First-principles data

- Ti8BiO7 (Cmmm), neutral Bi-site vacancy (V_Bi), Bi-rich growth conditions: DFT (r2SCAN) unrelaxed formation energy 1.32 eV